[r²SCAN] KNaNpO3 (C2/m): formation energy from the elements = -2.65 eV/atom
[OFR2] SnSiO4 (Cmmm), +3% biaxial strain in the (010) plane: calculated lowest direct bandgap = 1.494 eV
[r²SCAN] lanthanum ruthenium silicide La3RuSi3 (#12): electronic density of states at the Fermi level N(E_F) = 0.42 per eV per atom
[r²SCAN] Ti-Ta-Mn compound TiTaMn (#74): electronic density of states at the Fermi level N(E_F) = 0.54 per eV per atom